Computed values

orthorhombic MnCu2O4 (Fdd2) by r2SCAN+U => net spin moment 0.00 Bohr magnetons per atom
cubic ZnCoRhTa (F-43m), +3.6% biaxial strain in the (110) plane by r²SCAN => net spin moment 0.27 Bohr magnetons per atom